Simulation summary

compound & symmetry & case & method & result \\
\hline
AlP (110) (F$\bar{4}$3m) covered by Bi$_{2}$Al$_{4}$O$_{9}$ (010) (Pbam) & - & - & r2SCAN+rVV10 & work of separation 0.79 J/m²; shortest distance across 1.77 Å; interface dipole -1.27 eV \\
monoclinic ordered Zn$_{0.5}$Hg$_{0.5}$S & P2$_{1}$/m & in the CdHgS$_{2}$ lattice & rev-vdW-DF2 & mean electron effective mass 0.17 m_e \\